crystal & symmetry & functional & result \\
\hline
BaTi2PdAs4 & Pmmn, no. 59 & DFT (r2SCAN) & volume of the conventional unit cell 696.6 Å³; number of atoms in the cell 32; volume per atom 21.77 Å³ \\
Cs4Cl3F & Pm-3m, no. 221 & PET-OMAD-S (machine-learned potential) & volume of the unit cell (Z = 1) 305.1 Å³ \\